Simulation summary

We ran r2SCAN on Ho₆BiO₁₂ (No. 148) and found that its net spin moment without 4f moments (with spin-orbit coupling) is 0.99 μB per formula unit. When Cr₂RhWO₈ (No. 65) is calculated with r2SCAN+U, the mean Bader basin volume (Cr) is 7.5 Å³, the mean Bader basin volume (Rh) is 11.2 Å³, the mean Bader basin volume (W) is 8.4 Å³ and the mean Bader basin volume (O) is 11.3 Å³.